According to r2SCAN with HSE06 band edges, S-site N (NS) in arsenopyrite-type RuSbS (in the growth environment that most promotes this defect) has a formation energy at the VBM for charge state +1 of 2.68 eV and a formation energy at the VBM for charge state -1 of 3.68 eV.
At the HSE06 level, a randomly substituted solid solution of LaxSc1−xVO4 (x = 0.375) (I41/amd) shows a calculated band gap including spin-orbit coupling of 4.25 eV and a calculated bowing constant of the band gap of 0.36 eV.
At the r2SCAN+rVV10 level, TaBr5 (C2/m) shows a m* of holes at 2° from the a-axis of 2.8 m_0, a hole effective mass m_h* at 2° from the (001) normal of 4.9 m_0 and a m_h* along b of 5.9 m_0.
According to r²SCAN, As1 Ca4 Cl1 S1 Se1 (I-4m2) (uniaxial strain ε = +1% along [100]) has a cell length c of 11.82 angstrom, a mass per unit volume of 3.123 g/cm³, an average distance from each atom to its closest neighbor of 2.868 angstrom, a shortest Se–neighbor distance in the first coordination shell of 2.916 angstrom, a longest Se–X distance (X = first-shell neighbor) of 3.036 angstrom and an average strain perpendicular to the loading direction of -0.161 %.
According to r²SCAN, a (100) slab of In1 Li2 Sb1 Se4 (I-4m2) (11.1 Å thick layer) has an average distance from each atom to its closest neighbor of 2.660 angstrom, a slab thickness d between the centres of the outermost atoms of 9.101 angstrom and a shortest interatomic distance d_min of 2.611 angstrom.
According to r²SCAN, ThCoC2 (thorium cobalt carbide) (Amm2) has an enthalpy of formation of -0.33 eV atom⁻¹.
At the r2SCAN+rVV10 level, the (101) surface of CoPtTe4 (P2/m) (ending in Te over Pt) shows an electron work function of 5.18 eV.
According to r2SCAN with HSE06 band edges, an O vacancy (VO) in orthorhombic As2O5 (Wyckoff position 4a (0.1, 0.32, 0.54)) has a no. of unpaired e⁻ (charge +2) of 0.00, a no. of unpaired e⁻ (charge +1) of 1, a no. of unpaired e⁻ (charge 0) of 0.00, a no. of unpaired e⁻ (charge -1) of 1 and a no. of unpaired e⁻ (charge -2) of 0.00.
According to r²SCAN, Sc2AuAl (P4/mmm) has a bare intraband plasma frequency ħω_p of 4.22 eV, a lowest bare plasma energy over all polarisations of 3.97 eV, a lowest-energy plasmon of 12.80 eV, a plasmonic quality factor −ε_1/ε_2 at 633 nm of 0.18, a solar absorptance at zero transmittance of 44 % and a visible light transmittance of a 10 nm film of 30 %.
According to EAM (force field), γ-TiCu (+2.4% (100) biaxial strain, out-of-plane dimension fixed) has an energy relative to the unstrained structure of 11.11 meV/atom and a direction-averaged in-plane stress σ_ip (positive for tension) of 4.614 GPa.
According to PBEsol, BaCdO2 (barium cadmium oxide) (P4/mmm) (remark: without LO-TO splitting) has a highest Γ-point phonon frequency of 385 cm⁻¹.
According to HSE06, PbZrO4 (lead zirconium oxide) (I41/a) has a calculated direct gap E_g^dir of 2.97 eV and a calculated band gap including spin-orbit coupling of 3.00 eV.
According to r²SCAN, Sr2TiPd3Sb4 (strontium titanium palladium antimonide) (P-4m2) has a largest on-site spin moment (sphere-integrated) of 0.54 Bohr magnetons.
According to r2SCAN+U+rVV10, TlCdVBr6 (thallium cadmium vanadium bromide) (C2) has an E_hull of 50 meV/atom, a mass per unit volume of 4.90 g/cm³ and a ΔH_f (incl. SOC) of -0.967 eV atom⁻¹.
According to r²SCAN, intermetallic TiMn3Ir2Al2 (P-4m2) has a DOS at E_F with SOC of 0.52 per eV per atom and a spin-orbit-corrected cohesive energy E_coh of 4.93 eV atom⁻¹.
At the r2SCAN with HSE06 band edges level, a Ca-on-Sn antisite (CaSn) in orthorhombic CaSnO3 (in the growth environment that most promotes this defect) (remark: further charges may be stable) shows a defect formation energy E^f for a mid-gap Fermi level of 2.85 eV.
At the r²SCAN level, a (001) slab of C2 P1 Se3 Y6 (C2/m) (terminated by P over Y and, on the other side, terminated by Y over Se) shows an averaged surface energy E_surf of 1.68 J/m² and an average isotropic surface stress (positive = tensile) of 1.0 N/m.
At the r²SCAN level, intermetallic MnPdCu2 (P4/mmm) shows a spectral position of the reflectivity minimum of 650 nm and a reflectance R(λ_dip) of 57 %.
At the r2SCAN+rVV10 with HSE06 band edges level, P-site C (CP) in NaP15 (sodium phosphide) (P-1) (atomic position 2i: 0.02, 0.44, 0.34) shows a (0/−) thermodynamic transition level above the valence band edge of 0.59 eV and a (0/−) thermodynamic transition level below the conduction band edge of 1.45 eV.
According to r2SCAN+rVV10, Ti3S2Te4 (P3m1) (at 6 GPa) has a change in cell volume of -12.05 %.
At the r²SCAN level, MgZnO2 (P3m1) shows a mass per unit volume of 4.28 g/cm³, an energy above the lowest-energy combination of other phases of 53 meV/atom and a cohesive energy E_c of 4.47 eV atom⁻¹.
According to r²SCAN, a (10-11) slab of Mn5Si3-type Y5Si3 (terminated by 2 Y over Si and, on the other side, terminated by Si over Y) has an averaged surface energy E_surf of 1.38 J/m² and an average isotropic surface stress (positive = tensile) of 0.8 N/m.
At the r²SCAN level, intermetallic Sr2PdAl2 (C2/c) shows a g(E_F) of 0.48 per eV per atom.
At the HSE06 + SOC level, holes in the valence band of Ba2Te3 (barium telluride) (P-1) shows a S at carrier concentration 1e+18 cm⁻³ and T = 600 K of 686 μV/K, a S at carrier concentration 1e+19 cm⁻³ and T = 600 K of 488 μV/K, a S at carrier concentration 1e+20 cm⁻³ and T = 600 K of 295 μV/K and a S at carrier concentration 1e+21 cm⁻³ and T = 600 K of 128 μV/K.